Calculated properties

Formula  Symmetry  Case  Functional  Remark  Result
Y4CuAu3  Pmm2  -  r2SCAN meta-GGA  -  elastic constant (C44) 29.9 GPa; elastic constant (C55) 0.8 GPa; elastic constant (C66) 44.5 GPa
Sr4Sn3VO12  Fmmm  -  HSE06 hybrid DFT  -  calculated band gap with spin-orbit coupling 2.75 eV
CaPb3Se4  Cmmm  (010) surface  r²SCAN+rVV10  -  surface energy 0.4 J/m2
ErTmH2I4  P-6m2  -  r²SCAN+rVV10 shifted to the HSE06 gap  4f levels left out  onset of direct absorption at 1 per μm 4.14 eV; calculated onset above band gap 0.47 eV; onset of direct absorption at 10 per μm 4.21 eV; direct absorption at 589 nm 0.00 per μm; efficiency of an ideal solar cell 0.5 μm thick by direct absorption 0.0 %
C14H18Br2N2S2  P-1  -  r²SCAN+rVV10  -  mean Bader charge (C) 0.12 e; mean Bader charge (H) 0.00 e; mean Bader charge (N) -1.25 e; mean Bader charge (S) 0.35 e; mean Bader charge (Br) 0.00 e
wurtzite GaN  P63mc  N 1s core level, reference: TiN, in space group 225  r2SCAN meta-GGA  -  binding energy from the valence band top 395.70 eV; binding energy shift -1.47 eV; initial state part of the shift -2.37 eV; screening part of the shift 0.90 eV
Zn2OSe  I-42d  -  HSE06 hybrid DFT  -  calculated band gap 1.8 eV
InBr  Cmcm  -  r²SCAN+rVV10  -  nearest neighbours (In–Br) 2.98 Å
CaH2O2  P-3m1  neutral O vacancy, 45-atom cell, from the pure elements  DFT (PBEsol)  -  formation energy 4.1 eV
BaBi2Sc2S7  R32  -  HSE06 hybrid DFT  -  volume 36 Å³/atom
K2CrF5  Pnma  -  r²SCAN+U  -  energy above hull 0.0 meV/atom; density 3.18 g/cm³
Ti5Sn3  P63/mcm  Sb substituting for Sn, 1 in 12  DFT-LDA  -  density of states within about 0.4 eV of the Fermi level 0.981 states/eV per atom
SrCuGaAl  R3m  -  r2SCAN meta-GGA  -  reflectance (450 nm) 48 %; reflectance (550 nm) 42 %; reflectance (633 nm) 47 %; reflectance (650 nm) 48 %
SrCo2H6  Pmma  (011) surface  r2SCAN meta-GGA  -  work function 4.0 eV
ScPtGe  P-62m  -  r2SCAN meta-GGA  -  states at the Fermi level 0.27 per eV per atom
Ba2ZnAs2  Ibam  at 600 kelvin  r²SCAN+rVV10  -  median free path (heat carriers) 11 nm; median speed (heat carriers) 1.8 km/s; median lifetime (heat carriers) 5.1 ps